Simulation summary

The (1 0 0) surface of plutonium hexaboride (PuB$_6$) (Pm$\bar{3}$m) (top layer Pu, then B and, on the other side, top layer B, then 4 B) was studied in r2SCAN, where its mean surface energy γ equals 2.75 J/m² and its half the trace of the mean surface stress tensor (tensile positive) equals -1.1 N/m.

Within r²SCAN+D3(BJ), RbTaOI2Br2 (C2) (remark: doubtful) is found to have a hole conductivity effective mass (directional harmonic mean) of 0.777 mₑ.

Within r2SCAN, Bi$_2$In$_3$Mg$_8$ (Cmmm) is found to have a N(E$_F$) of 0.32 per eV per atom.

Within r²SCAN+rVV10, Ca$_2$AsP (P$\bar{6}$m2) is found to have an electric field gradient V$_{zz}$ at As of 34.3 ×10²¹ V/m², an asymmetry parameter η of the As EFG tensor of 0.00, an unsigned quadrupole coupling constant (QCC) of As of 258 MHz, a highest NQR transition frequency for As of 129 MHz, an electric field gradient V$_{zz}$ at P of 13.0 ×10²¹ V/m² and an asymmetry parameter η of the P EFG tensor of 0.00.

Within HSE06, Sc$_3$Te$_4$ (C2/m) is found to have a maximum absolute local magnetic moment on Sc (atomic-sphere integration) of 0.34 μ_B.

Within r2SCAN, CuLaBaSi$_3$ (Fmmm) is found to have a wavelength of the reflectance dip of 540 nm and a reflectivity at the dip of 42 %.

GaZn$_3$Sr (I4mm) was studied in MACE-MPA-0 (machine-learned potential), where its elastic stiffness c44 equals 28.98 GPa, its Hill-averaged Poisson ratio equals 0.293, its speed of sound (longitudinal, polycrystalline) equals 3.712 km/s, its transverse elastic wave velocity in the polycrystal equals 2.009 km/s and its θ$_D$^el equals 241.9 K.

Within r2SCAN, Y6Al2O (Fm-3m) (remark: without LO-TO splitting) is found to have a maximum zone-center phonon frequency (no LO-TO splitting) of 357 1/cm.